r2SCAN+rVV10 run on CrPSe₄ (space group C2/m, No. 12), T = 600 K finished: median free path ℓ of the phonons that carry heat = 33 nm, median speed of heat-carrying phonons = 2.0 km/s, median τ_ph (heat carriers) = 15 ps
r2SCAN run on CO₅Y₂ (space group Cmcm, No. 63), T = 300 K finished: median free path ℓ of the phonons that carry heat = 22 nm, median speed of heat-carrying phonons = 3.4 km/s, median τ_ph (heat carriers) = 5.3 ps
r2SCAN+U run on h-MnO₃Sc, T = 300 K finished: median free path ℓ of the phonons that carry heat = 50 nm, median speed of heat-carrying phonons = 4.4 km/s, median τ_ph (heat carriers) = 8.0 ps
r2SCAN run on BiRhSe (space group P2₁3, No. 198), T = 600 K finished: median free path ℓ of the phonons that carry heat = 48 nm, median speed of heat-carrying phonons = 2.2 km/s, median τ_ph (heat carriers) = 20 ps
r2SCAN+U run on HfO₆V₂ (space group C2/m, No. 12), T = 600 K finished: median free path ℓ of the phonons that carry heat = 12 nm, median speed of heat-carrying phonons = 3.1 km/s, median τ_ph (heat carriers) = 3.6 ps
r2SCAN+U run on spinel Cr₂MnO₄, T = 300 K finished: median free path ℓ of the phonons that carry heat = 160 nm, median speed of heat-carrying phonons = 3.8 km/s, median τ_ph (heat carriers) = 29 ps
r2SCAN run on OsSbSe (space group P2₁/c, No. 14), T = 600 K finished: median free path ℓ of the phonons that carry heat = 40 nm, median speed of heat-carrying phonons = 2.7 km/s, median τ_ph (heat carriers) = 15 ps
r2SCAN+rVV10 run on berndtite (S₂Sn) (space group P3̄m1, No. 164), T = 600 K finished: median free path ℓ of the phonons that carry heat = 29 nm, median speed of heat-carrying phonons = 3.1 km/s, median τ_ph (heat carriers) = 7.8 ps
r2SCAN+U run on MgNi₂O₃ (space group Immm, No. 71), T = 300 K finished: median free path ℓ of the phonons that carry heat = 320 nm, median speed of heat-carrying phonons = 4.3 km/s, median τ_ph (heat carriers) = 68 ps
r2SCAN run on O₃SeZn (space group Pbca, No. 61), T = 300 K finished: median free path ℓ of the phonons that carry heat = 22 nm, median speed of heat-carrying phonons = 2.0 km/s, median τ_ph (heat carriers) = 8.4 ps
r2SCAN run on cubic O₃Tb₂, T = 300 K finished: median free path ℓ of the phonons that carry heat = 150 nm, median speed of heat-carrying phonons = 2.6 km/s, median τ_ph (heat carriers) = 49 ps
r2SCAN run on N₂O₃Ti₃ (space group Cm, No. 8), T = 300 K finished: median free path ℓ of the phonons that carry heat = 61 nm, median speed of heat-carrying phonons = 4.4 km/s, median τ_ph (heat carriers) = 10 ps
r2SCAN run on O₈Ru₃Ti (space group Immm, No. 71), T = 600 K finished: median free path ℓ of the phonons that carry heat = 25 nm, median speed of heat-carrying phonons = 3.9 km/s, median τ_ph (heat carriers) = 5.1 ps
r2SCAN run on Rb2Co3S4 (space group Ibam), at 300 K finished: median free path ℓ of the phonons that carry heat = 16 nm, median speed of heat-carrying phonons = 1.9 km/s, median τ_ph (heat carriers) = 7.9 ps
r2SCAN run on layered LiRhO2 (space group R-3m), at 300 K finished: median free path ℓ of the phonons that carry heat = 7.8 nm, median speed of heat-carrying phonons = 3.7 km/s, median τ_ph (heat carriers) = 1.8 ps
r2SCAN run on Fe₃MnTe₄ (space group Cm, No. 8), T = 300 K finished: median free path ℓ of the phonons that carry heat = 72 nm, median speed of heat-carrying phonons = 1.6 km/s, median τ_ph (heat carriers) = 42 ps
r2SCAN run on CuSnSbS4 (space group Imma), at 300 K finished: median free path ℓ of the phonons that carry heat = 44 nm, median speed of heat-carrying phonons = 2.1 km/s, median τ_ph (heat carriers) = 17 ps
r2SCAN+U run on Ga₂Mn₃O₈ (space group C2/m, No. 12), T = 300 K finished: median free path ℓ of the phonons that carry heat = 71 nm, median speed of heat-carrying phonons = 3.7 km/s, median τ_ph (heat carriers) = 16 ps
r2SCAN run on AgGeS₇Y₃ (space group P6₃, No. 173), T = 300 K finished: median free path ℓ of the phonons that carry heat = 16 nm, median speed of heat-carrying phonons = 2.2 km/s, median τ_ph (heat carriers) = 7.4 ps
r2SCAN run on NaYS2 (space group R-3m), at 600 K finished: median free path ℓ of the phonons that carry heat = 8.0 nm, median speed of heat-carrying phonons = 2.7 km/s, median τ_ph (heat carriers) = 2.9 ps
r2SCAN+rVV10 run on FNSi (space group Pmn2₁, No. 31), T = 600 K finished: median free path ℓ of the phonons that carry heat = 8.4 nm, median speed of heat-carrying phonons = 5.3 km/s, median τ_ph (heat carriers) = 1.5 ps
r2SCAN run on CuHg₂InS₄ (space group Pmn2₁, No. 31), T = 300 K finished: median free path ℓ of the phonons that carry heat = 12 nm, median speed of heat-carrying phonons = 1.5 km/s, median τ_ph (heat carriers) = 12 ps
r2SCAN run on Y4GeO8 (space group Pnma), at 300 K finished: median free path ℓ of the phonons that carry heat = 17 nm, median speed of heat-carrying phonons = 2.7 km/s, median τ_ph (heat carriers) = 5.7 ps
r2SCAN+rVV10 run on As₂BaCaMg (space group Cmc2₁, No. 36), T = 300 K finished: median free path ℓ of the phonons that carry heat = 31 nm, median speed of heat-carrying phonons = 2.2 km/s, median τ_ph (heat carriers) = 12 ps
r2SCAN run on SrSeO4 (space group P21/c), at 300 K finished: median free path ℓ of the phonons that carry heat = 7.9 nm, median speed of heat-carrying phonons = 2.1 km/s, median τ_ph (heat carriers) = 3.2 ps
r2SCAN run on Ba₂CuO₄Sc (space group P4/mmm, No. 123), T = 300 K finished: median free path ℓ of the phonons that carry heat = 12 nm, median speed of heat-carrying phonons = 2.9 km/s, median τ_ph (heat carriers) = 5.2 ps
r2SCAN+U run on Mn₂O₈Pd₃ (space group C2/m, No. 12), T = 600 K finished: median free path ℓ of the phonons that carry heat = 35 nm, median speed of heat-carrying phonons = 3.3 km/s, median τ_ph (heat carriers) = 9.2 ps
r2SCAN run on Na4UO5 (space group I4/m), at 300 K finished: median free path ℓ of the phonons that carry heat = 30 nm, median speed of heat-carrying phonons = 2.8 km/s, median τ_ph (heat carriers) = 11 ps